With r2SCAN, we obtain for Rb2KWO3F3 in Fmm2 an E_hull of 77 meV atom⁻¹, an E_coh of 4.82 eV per atom, a volumetric mass density of 4.61 g/cm3 and a formation energy with SOC of -2.666 eV per atom.

With HSE06, we obtain for a Li substitutional on Ag (site 1 of 3) in Ag2Cu in P-3m1 (substitution level 1/24) a ΔE_sub of -0.56 eV.

With r2SCAN, we obtain for ScMg3In4 in I4/mmm an unscreened Drude plasma energy of 5.60 eV, a minimum Drude plasma frequency over polarization directions of 5.20 eV, a lowest bulk plasmon energy of 11.92 eV, a localised surface plasmon Q factor (−ε1/ε2) for 633 nm light of 0.48, a solar absorptivity of the opaque material of 28 % and a luminous transmittance of a 10 nm thick film of 14 %.

Calculations on an In substitutional on Nb (site 2 of 2) in NbSe2 in P63/mmc (substitution level 1/12) with rVV10 yield a ΔE_sub of 2.99 eV.

Calculations on RbAcCuO3 in C2/m with r²SCAN shifted to the HSE06 gap yield a calculated absorption onset relative to the band gap of 0.17 eV, a direct absorption onset at α = 10 μm⁻¹ of 3.27 eV, an absorption coefficient at 589 nm from direct transitions of 0.00 per μm and a photovoltaic efficiency limit of a 0.5 μm film from direct optical transitions of 2.3 %.

With r2SCAN, we obtain for Ca3PtO6 in R-3 an electronic density of states N(EF) with SO coupling of 0.30 per eV per atom and a cohesion energy calculated with SO coupling of 5.02 eV per atom.

With HSE06 with spin–orbit coupling, we obtain for electron transport in SrCa3Hf4O12 in Pm a maximum S²σ/τ at 300 K for abs(S) ≥ 100 μV/K of 5.5 ×10¹⁰ W/(m K² s).

Calculations on CaLa3Co2O8 in Cm with r²SCAN+U yield a per-atom electron population of the occupied La(5d) states of 1.2, a DOS-weighted average of E − E_VBM over occupied La 5d states of -3.31 eV, a per-atom electron population of the occupied La(4f) states of 0.2, a DOS-weighted average of E − E_VBM over occupied La 4f states of -2.44 eV, a per-atom electron population of the occupied Co(3d) states of 7.1 and a DOS-weighted average of E − E_VBM over occupied Co 3d states of -3.37 eV.

Calculations on Rb3Au7 in Cmmm with r2SCAN yield a reflectance (λ = 450 nm) of 46 %, a reflectance (λ = 550 nm) of 36 %, a reflectance (λ = 633 nm) of 33 % and a reflectance (λ = 650 nm) of 33 %.

With HSE06 with spin–orbit coupling, we obtain for La3Si3Cl2 in C2/m an intrinsic electron or hole concentration at 300 K of 2.7e+21 cm⁻³, an intrinsic electron or hole concentration at 600 K of 2.7e+21 cm⁻³ and an intrinsic electron or hole concentration at 900 K of 2.7e+21 cm⁻³.

With PBEsol+DMFT, we obtain for Ag2CuInS4 in I-42m (-0.8% (001) biaxial strain) a largest lasting magnetic moment of any d shell in the paramagnetic regime of 0.026 μB, a maximum instantaneous local moment of a d shell of 0.449 μB and a quasiparticle mass enhancement of 1.005.

With r2SCAN, we obtain for the (100) surface of La7Sc8ThO24 in P-1 an electron work function of 2.73 eV.

With r²SCAN+rVV10, we obtain for Sr4LaSe5 in I4/mmm an absorption cross section per unit volume of a small sphere in water from 400 to 700 nm of 2.0 μm²/μm³ and an absorption cross section per unit volume of a small sphere in water from 700 to 1350 nm of 9.9 μm²/μm³.

With r2SCAN, we obtain for Ti3V3C in Fd-3m a Vzz(Ti) of -6.26 ×10²¹ V/m², an EFG asymmetry parameter η at the Ti site of 0.15, a Ti quadrupolar coupling magnitude of 37.4 MHz, a highest ν_NQR(Ti) of 7.99 MHz, a Vzz(C) of -0.19 ×10²¹ V/m² and an EFG asymmetry parameter η at the C site of 0.00.

With r2SCAN, we obtain for Ca2Pd5Si3 in Ibam a spectral width of the indefinite-permittivity range of 0.00 eV and a mean imaginary part of the interband dielectric function from 800 to 2500 nm of 47.

Calculations on NdMn2Si2 in I4/mmm with r2SCAN (remark: metallic, and in good metals electrons carry most of the heat) yield a bulk/shear modulus ratio of 1.32, a vl of 5.63 km s⁻¹, a transverse acoustic velocity of 3.46 km s⁻¹, a Debye sound velocity vD of 3.81 km s⁻¹, a Debye temp. of 435 K and a minimal lattice thermal conductivity (k_min) of 1.0 W/(m·K).

With r2SCAN, we obtain for a neutral V-on-Pt antisite (site 1 of 4) in VFe2Pt9 in P4/mmm (48-atom cell) (remark: doubtful) a total magnetization of the cell of 45.81 μB.

Calculations on 2H-AgAlO2 (absolute temperature 300 K) with r2SCAN yield a κL of 43 W/(m·K), an isotopically pure κph of 44 W/(m·K), a κ_lat (grain size 100 nm) of 27 W/(m·K), a lattice contribution to the thermal diffusivity of 16 mm²/s, an isochoric heat capacity Cv of 2.76 MJ/(m³ K) and a specific-heat-weighted anharmonic phonon linewidth in percent of frequency of 0.84.

With r²SCAN+rVV10 with HSE06 band edges, we obtain for Al on Mg's site in MgGa2SnAs4 in I-42m an ε(+/0) − Ev of 1.16 eV and an Ec − ε(+/0) of 0.01 eV.

Calculations on non-crystalline germanium-antimony-tellurium-selenium (24 at.% Ge, 15 at.% Sb, 21 at.% Te and 40 at.% Se) with r²SCAN+rVV10 (remark: a learned potential made the glass) yield an average Z*(Ge) of 2.35 e, an average Z*(Sb) of 2.81 e, an average Z*(Se) of -1.75 e and an average Z*(Te) of -1.29 e.

Calculations on the Lu2Si2O7(010) [C2/m]/SnSe(100) [Pnma] interface with r²SCAN+rVV10 yield an ideal work of separation of 0.70 J/m2, a shortest film–substrate distance of 2.21 angstrom and an interface dipole Δ of -1.15 eV.

Calculations on La2NiRhO6 in P21/c with r²SCAN+U yield an average nickel spin moment with its induced spin polarisation included of 2 μB and an average rhodium spin moment with its induced spin polarisation included of 1 μB.

Calculations on Zr2TiIn3 in Cmmm with r2SCAN yield a Ti quadrupolar coupling magnitude of 12.0 MHz and a highest ν_NQR(Ti) of 2.53 MHz.

Calculations on Ga4GeSb2Te in I-42m with PET-MAD-S 1.6 (machine-learned potential) yield a min. optical phonon freq. at Γ (imag. as negative) of 62.05 cm-1, a directionally averaged lattice thermal conductivity κL at 300 K of 13.06 W/(m·K), a lattice thermal conductivity κ⊥ (normal to c) at 300 K of 13.40 W/(m·K), a lattice thermal conductivity κL along c at 300 K of 12.38 W/(m·K) and an average lattice thermal conductivity of the isotopically pure crystal at 300 K of 13.32 W/(m·K).

Calculations on the (001) surface of CaNiGa6 in P4/mmm (ending in Ca over Ga) with r2SCAN yield an electron work function of 2.67 eV.

With r2SCAN, we obtain for CaPt4Au8 in I4/mmm a real part ε1 of the complex permittivity for 633 nm light of -4.2 and an optical dielectric constant (imaginary part, 633 nm) of 15.

With r²SCAN+rVV10, we obtain for C15H6CuN7S in Pmn21 a me* along b of 3.0 m0, an electron effective mass along [001] of 3.1 m0 and an electron effective mass me* along the a direction of 7.7 m0.

With r²SCAN+rVV10, we obtain for C18H18Eu2N2O22 in P-1 a hole mass along an axis tilted 3° from [1−10] of 3.4 m0 and an effective mass of holes in the [110] direction of 32 m0.

With r²SCAN+rVV10, we obtain for TlAgI2 in I4/mcm an elastic shear modulus of 10.0 GPa, a Young's modulus of 26.4 GPa, a Poisson's ratio of 0.32, a volumetric mass density of 7.14 g/cm3, a B of 24.7 GPa and a universal anisotropy index A^U of 0.09.

Calculations on NaBaAs in P-6m2 with PET-OMAD-S (machine-learned potential) yield an elastic stiffness coefficient c44 of 9.16 GPa, a Poisson's ratio from the Hill-averaged bulk and shear moduli of 0.317, a longitudinal acoustic velocity (polycrystalline average) of 3.309 km s⁻¹, a polycrystalline transverse sound velocity of 1.713 km s⁻¹ and a θD from the mean sound velocity of 183.4 K.

Experimentally, Cs2V5O13 (I4mm) has a density of 3.39 g/cm³ (tetragonal). With r²SCAN+U, we obtain for Cs2V5O13 in I4mm a volumetric mass density of 3.38 g/cm3 and a decomposition energy (negative if stable) of -2 meV atom⁻¹.

Calculations on stannite Ag2ZnSiSe4 in I-42m with PET-OMat-S (machine-learned potential) yield a volume per atom of 24.9 Å³/atom.